{"compound": "Au1 Co1 Cu3 In1", "space_group": "P3m1", "method": "PET-OMat-S (machine-learned potential)", "elastic constant C11 [GPa]": 182.3, "elastic constant C12 [GPa]": 98.30, "elastic constant C13 [GPa]": 75.64, "elastic constant C33 [GPa]": 194.7, "elastic constant C44 [GPa]": 14.26}
{"compound": "Co1 Mo2 Ni2 Si4", "space_group": "P-3m1", "method": "SevenNet-l3i5 (machine-learned potential)", "elastic constant C11 [GPa]": 266.8, "elastic constant C12 [GPa]": 200.2, "elastic constant C13 [GPa]": 173.3, "elastic constant C33 [GPa]": 272.2, "elastic constant C44 [GPa]": -11.63}
{"compound": "Ag2 Nb1 Rh1", "space_group": "P4/mmm", "method": "GGA-PBEsol", "remark": "doubtful: the cell is unstable against strain in DFT", "elastic constant C11 [GPa]": 225.2, "elastic constant C12 [GPa]": 246.0, "elastic constant C13 [GPa]": 117.5, "elastic constant C33 [GPa]": 209.5, "elastic constant C44 [GPa]": 26.43}
{"compound": "HfV2NiSi2", "space_group": "R-3m", "method": "SevenNet-l3i5 (machine-learned potential)", "remark": "doubtful: it relaxed to a cell whose proportions differ from the given one's by over 8%", "elastic constant C11 [GPa]": 118.9, "elastic constant C12 [GPa]": 136.0, "elastic constant C13 [GPa]": 131.8, "elastic constant C33 [GPa]": 199.2, "elastic constant C44 [GPa]": 91.43}
{"compound": "Br3 Y1", "space_group": "P6_3/m", "method": "GGA-PBEsol", "remark": "doubtful: the cell is unstable against strain in DFT", "elastic constant C11 [GPa]": 0.14, "elastic constant C12 [GPa]": 22.16, "elastic constant C13 [GPa]": 26.59, "elastic constant C33 [GPa]": 76.53, "elastic constant C44 [GPa]": 25.26}
{"compound": "F6 Te1", "space_group": "Im-3m", "system": "pressure: 6 GPa", "method": "vdW-DF2", "elastic constant C11 [GPa]": 155.8, "elastic constant C12 [GPa]": 12.99, "elastic constant C44 [GPa]": -10.66}
{"compound": "In", "space_group": "I4/mmm", "method": "HSEsol", "remark": "from a calculation that gave no moduli", "elastic constant C11 [GPa]": 55.7, "elastic constant C12 [GPa]": 36.0, "elastic constant C13 [GPa]": 47.8, "elastic constant C33 [GPa]": 44.8, "elastic constant C44 [GPa]": 6.5, "elastic constant C66 [GPa]": 3.2, "lab value": "C11 45.3 GPa (tetragonal, single crystal), C12 40.06 GPa (tetragonal, single crystal, 300 K, adiabatic), C13 41.51 GPa (tetragonal, single crystal, 300 K, adiabatic), C33 44.4 GPa (single crystal, 293 K), C44 6.5 GPa (single crystal), C66 12.07 GPa (single crystal, 300 K)"}
{"compound": "Cs2KMnF6", "space_group": "Fm-3m", "method": "PBE0", "remark": "in the listed cell's axes, as a mean over any domains of the calculated I4/mmm structure", "elastic constant C11 [GPa]": 62.9, "elastic constant C12 [GPa]": 19.2, "elastic constant C13 [GPa]": 19.2, "elastic constant C33 [GPa]": 62.9, "elastic constant C44 [GPa]": 14.2, "elastic constant C66 [GPa]": 14.2}
{"compound": "Ga2 Hg1 Ni3", "space_group": "P4/mmm", "method": "SevenNet-0 (machine-learned potential)", "elastic constant C11 [GPa]": 116.5, "elastic constant C12 [GPa]": 128.5, "elastic constant C13 [GPa]": 111.9, "elastic constant C33 [GPa]": 133.2, "elastic constant C44 [GPa]": 30.11, "highest zone-centre vibration of the computed cell [cm⁻¹]": 207.3}
{"compound": "Cs2LiVI6", "space_group": "P-3m1", "method": "PET-OMat-S (machine-learned potential)", "elastic constant C11 [GPa]": 17.55, "elastic constant C12 [GPa]": 6.32, "elastic constant C13 [GPa]": 1.04, "elastic constant C33 [GPa]": 20.10, "elastic constant C44 [GPa]": -0.16}
{"compound": "ordered Mg0.5Hg0.5O", "space_group": "R-3m", "method": "PET-OMAD-S (machine-learned potential)", "elastic constant C11 [GPa]": 137.7, "elastic constant C12 [GPa]": 46.56, "elastic constant C13 [GPa]": 56.11, "elastic constant C33 [GPa]": 402.6, "elastic constant C44 [GPa]": -8.63}
{"compound": "Co4 Hf3 V1", "space_group": "P4/mmm", "method": "GGA-PBEsol", "elastic constant C11 [GPa]": 213.0, "elastic constant C12 [GPa]": 128.4, "elastic constant C13 [GPa]": 142.5, "elastic constant C33 [GPa]": 219.3, "elastic constant C44 [GPa]": 53.10, "Poisson's ratio (Hill average)": 0.365}
{"compound": "Bi1 Cu2 In1 Se4", "space_group": "I-42m", "method": "MACE-MPA-0 (machine-learned potential)", "elastic constant C11 [GPa]": 52.28, "elastic constant C12 [GPa]": 40.58, "elastic constant C13 [GPa]": 38.71, "elastic constant C33 [GPa]": 54.64, "elastic constant C44 [GPa]": -6.95}